DFT results

Q: What does DFT (PBEsol) give for Bi₂Pb₂Pd₅CoSe₄ in C2, monoclinic?
A: The unit cell volume (28 atoms) is 586.0 Å³ and the volume per atom is 20.93 Å³.